r2SCAN run on rhombohedral Ga3ScS6 (space group R-3) finished: magnetic moment per formula unit = 0.00 μB